Simulation summary

Q: What does r²SCAN+rVV10 give for HgZnSeS (space group R3m) (calculated at 300 K)?
A: The intragrain lattice thermal conductivity along a for a grain size of 100 nm is 1.7 W m-1 K-1, the lattice thermal conductivity along the b axis within a single 100 nm grain is 1.7 W m-1 K-1 and the lattice thermal conductivity along the c axis within a single 100 nm grain is 0.63 W m-1 K-1.

Q: What does r²SCAN give for Sr₂P₄O₁₂·6H₂O (space group P1̄)?
A: The effective electron mass at 23° to the b* axis is 0.51 mₑ, the me* at 13° from [011̄] is 0.52 mₑ and the electron m* at 15° relative to the a axis is 0.53 mₑ.